Calculated properties

According to PBEsol+DMFT, Ta2SnMoS6Se2 (space group Pm) (1 + 1 superlattice) has a Sommerfeld parameter γ of 11.17 mJ/(mol K²).
According to PBEsol+DMFT, CoNi2InSb (space group P-6m2) (-0.75% uniaxial strain parallel to [1-100]) has a Sommerfeld parameter γ of 17.195 mJ/(mol K²).
According to PBEsol+DMFT, CaLa2Ni4Ga2 (space group C2/m) has a Sommerfeld parameter γ of 16.227 mJ/(mol K²).
According to PBEsol+DMFT, Y3Ru2In (space group P4/mmm) (biaxial ε_∥ = -1%, (110) plane) has a Sommerfeld parameter γ of 7.794 mJ/(mol K²).
At the PBEsol+DMFT level, TiMoCo4Ag2 (space group P-4m2) shows a Sommerfeld parameter γ of 9.480 mJ/(mol K²).
At the PBEsol+DMFT level, YCoP2 (space group I-4m2) shows a Sommerfeld parameter γ of 8.672 mJ/(mol K²).
At the PBEsol+DMFT level, RhZn2Ga (space group P2_1/m) (biaxial ε_∥ = -1%, (001) plane) shows a Sommerfeld parameter γ of 3.400 mJ/(mol K²).
At the PBEsol+DMFT level, Fe5B2Ge (space group I4/mcm) shows a Sommerfeld parameter γ of 119.68 mJ/(mol K²).
According to PBEsol+DMFT, Pd2Tl3 (space group P-3m1) (biaxial ε_∥ = -0.8%, (10-10) plane) has a Sommerfeld parameter γ of 3.270 mJ/(mol K²).
According to PBEsol+DMFT, Ni5MgAs (space group P4/mmm) has a Sommerfeld parameter γ of 19.502 mJ/(mol K²).
At the PBEsol+DMFT level, CoNi4 (space group I4/mmm) shows a Sommerfeld parameter γ of 95.50 mJ/(mol K²).
At the PBEsol+DMFT level, ZrRuIrSi2 (space group I-4m2) (constrained to the ZrRuCoSi2 lattice) shows a Sommerfeld parameter γ of 5.065 mJ/(mol K²).
According to PBEsol+DMFT, Rh6CuNiAl4 (space group I4/mmm) has a Sommerfeld parameter γ of 29.76 mJ/(mol K²).
According to PBEsol+DMFT, LaTiNiAs2 (space group I-4m2) has a Sommerfeld parameter γ of 13.220 mJ/(mol K²).
At the PBEsol+DMFT level, TiIr2Ga (space group I4/mmm) shows a Sommerfeld parameter γ of 2.420 mJ/(mol K²).
At the PBEsol+DMFT level, Ca2CoNi3 (space group C2/m) (+1.2% uniaxial strain parallel to [010]) shows a Sommerfeld parameter γ of 23.244 mJ/(mol K²).